Computed values

Na2CdSnS4 [I-4]; r2SCAN+rVV10; distance between the nearest tin and sulfur atoms 2.40 Å; distance between the nearest cadmium and sulfur atoms 2.53 Å; distance between the nearest sodium and sulfur atoms 2.71 Å
HfOs2 [P63/mmc]; r2SCAN meta-GGA; nearest-neighbour Os–Os distance 2.49 Å; distance between the nearest hafnium and osmium atoms 3.02 Å
La2Pt4GaSi3 [P-4m2]; r2SCAN meta-GGA; distance between the nearest platinum and silicon atoms 2.43 Å; distance between the nearest platinum and gallium atoms 2.52 Å; distance between the nearest lanthanum and platinum atoms 3.26 Å
KCd2AlF8 [P2/m]; r2SCAN meta-GGA; distance between the nearest aluminum and fluorine atoms 1.80 Å; distance between the nearest cadmium and fluorine atoms 2.20 Å; distance between the nearest potassium and fluorine atoms 2.41 Å
Fe5Ni4 [I4/mmm]; r2SCAN meta-GGA; nearest-neighbour Fe–Fe distance 2.46 Å; nearest-neighbour Ni–Ni distance 2.47 Å
C10H8O4 [P-1]; r2SCAN+rVV10; distance between the nearest hydrogen and oxygen atoms 0.99 Å; distance between the nearest carbon and hydrogen atoms 1.08 Å; distance between the nearest carbon and oxygen atoms 1.24 Å; nearest-neighbour C–C distance 1.37 Å
FrIBr2 [R-3m]; r2SCAN+rVV10; distance between the nearest iodine and bromine atoms 2.71 Å; distance between the nearest francium and bromine atoms 3.73 Å
GdScH2Cl4 [P-6m2]; r2SCAN+rVV10; distance between the nearest gadolinium and hydrogen atoms 2.10 Å; distance between the nearest scandium and hydrogen atoms 2.10 Å; distance between the nearest scandium and chlorine atoms 2.67 Å; distance between the nearest gadolinium and chlorine atoms 2.77 Å
In7GeIrO8 [F-43m]; r2SCAN meta-GGA; distance between the nearest germanium and oxygen atoms 1.78 Å; distance between the nearest indium and oxygen atoms 2.12 Å; distance between the nearest indium and iridium atoms 2.55 Å
La4RhGe [P21/m]; r2SCAN meta-GGA; distance between the nearest lanthanum and rhodium atoms 2.84 Å; distance between the nearest lanthanum and germanium atoms 3.13 Å
Cs2NpI4Cl2 [C2/m]; r2SCAN+U; distance between the nearest neptunium and chlorine atoms 2.58 Å; distance between the nearest neptunium and iodine atoms 3.02 Å; distance between the nearest cesium and chlorine atoms 3.61 Å
V2O3F [C2]; r2SCAN+U; distance between the nearest vanadium and oxygen atoms 1.75 Å; distance between the nearest vanadium and fluorine atoms 2.01 Å
Rb3Na2AuSb2 [R-3m]; r2SCAN+rVV10; distance between the nearest gold and antimony atoms 2.67 Å; distance between the nearest sodium and antimony atoms 3.38 Å; distance between the nearest rubidium and gold atoms 3.44 Å; distance between the nearest rubidium and sodium atoms 3.59 Å
NbVPd2 [P4/mmm]; r2SCAN meta-GGA; distance between the nearest vanadium and palladium atoms 2.73 Å; nearest-neighbour Nb–Nb distance 2.78 Å
Hf2TiAuC [P4/mmm]; r2SCAN meta-GGA; distance between the nearest titanium and carbon atoms 2.10 Å; distance between the nearest hafnium and carbon atoms 2.22 Å; distance between the nearest hafnium and gold atoms 3.05 Å
YMn2GeN [Cmcm]; r2SCAN meta-GGA; distance between the nearest manganese and nitrogen atoms 1.87 Å; distance between the nearest manganese and germanium atoms 2.48 Å; distance between the nearest yttrium and nitrogen atoms 2.61 Å
VS2 [Fmm2]; r2SCAN+rVV10; distance between the nearest vanadium and sulfur atoms 2.35 Å
Ni3PtAl4 [P4/mmm]; r2SCAN meta-GGA; distance between the nearest nickel and aluminum atoms 2.49 Å; distance between the nearest platinum and aluminum atoms 2.65 Å
CsBa2PuO5 [Immm]; r2SCAN+U; distance between the nearest plutonium and oxygen atoms 2.13 Å; distance between the nearest barium and oxygen atoms 2.61 Å; distance between the nearest cesium and oxygen atoms 3.34 Å
Sc3S4 [C2/m]; r2SCAN meta-GGA; distance between the nearest scandium and sulfur atoms 2.54 Å
Co2Ni3Cu [P4/mmm]; r2SCAN meta-GGA; distance between the nearest cobalt and nickel atoms 2.44 Å; nearest-neighbour Cu–Cu distance 2.46 Å; nearest-neighbour Ni–Ni distance 2.46 Å
CaLaAu4Zn2 [P4/mmm]; r2SCAN meta-GGA; distance between the nearest gold and zinc atoms 2.93 Å; distance between the nearest calcium and gold atoms 2.93 Å; distance between the nearest lanthanum and gold atoms 3.08 Å
LaZrNi8B2 [P6/mmm]; r2SCAN meta-GGA; distance between the nearest nickel and boron atoms 2.00 Å; nearest-neighbour Ni–Ni distance 2.46 Å; distance between the nearest lanthanum and nickel atoms 2.84 Å; distance between the nearest zirconium and nickel atoms 2.84 Å
Mo3Mn3Si2 [R32]; r2SCAN meta-GGA; distance between the nearest molybdenum and manganese atoms 2.38 Å; distance between the nearest manganese and silicon atoms 2.63 Å
Na4CuAgP2 [C2/m]; r2SCAN meta-GGA; distance between the nearest copper and phosphorus atoms 2.23 Å; distance between the nearest silver and phosphorus atoms 2.43 Å; distance between the nearest sodium and phosphorus atoms 2.95 Å
MgNiPtAl [F-43m]; r2SCAN meta-GGA; distance between the nearest magnesium and nickel atoms 2.61 Å; distance between the nearest magnesium and platinum atoms 2.61 Å; distance between the nearest nickel and aluminum atoms 2.61 Å
GaIrO4 [I41md]; r2SCAN meta-GGA; distance between the nearest iridium and oxygen atoms 1.93 Å; distance between the nearest gallium and oxygen atoms 1.94 Å
PdAu8Sn2 [Immm]; r2SCAN meta-GGA; nearest-neighbour Au–Au distance 2.82 Å; distance between the nearest gold and tin atoms 2.85 Å; distance between the nearest palladium and gold atoms 2.85 Å
EuMoO4Br [P-1]; r2SCAN meta-GGA; distance between the nearest molybdenum and oxygen atoms 1.74 Å; distance between the nearest europium and oxygen atoms 2.31 Å; distance between the nearest europium and bromine atoms 2.94 Å
Sr2CoAuN [P4/mmm]; r2SCAN meta-GGA; distance between the nearest cobalt and nitrogen atoms 1.79 Å; distance between the nearest strontium and nitrogen atoms 2.70 Å; distance between the nearest strontium and gold atoms 3.24 Å
Y3Pt2AuZn3 [P-62m]; r2SCAN meta-GGA; distance between the nearest gold and zinc atoms 2.69 Å; distance between the nearest platinum and zinc atoms 2.76 Å; distance between the nearest yttrium and platinum atoms 2.93 Å
BaSr2MgI8 [P2/m]; r2SCAN+rVV10; distance between the nearest magnesium and iodine atoms 2.92 Å; distance between the nearest strontium and iodine atoms 3.26 Å; distance between the nearest barium and iodine atoms 3.38 Å